Simulation summary

orthorhombic YAlB4 (Pbam, No. 55) was studied in DFT (r2SCAN), where its main component Vzz of the EFG tensor at Y equals -1.17 ×10²¹ V/m², its EFG asymmetry parameter η at the Y site equals 0.70, its main component Vzz of the EFG tensor at Al equals 0.84 ×10²¹ V/m², its EFG asymmetry parameter η at the Al site equals 0.06, its magnitude of e²qQ/h at the Al site equals 2.99 MHz and its highest nuclear quadrupole resonance frequency of aluminum equals 0.895 MHz. ZnTiMo(PO4)3 (R3c) was studied in r2SCAN+U, where its main component Vzz of the EFG tensor at P equals 2.13 ×10²¹ V/m² and its EFG asymmetry parameter η at the P site equals 0.99.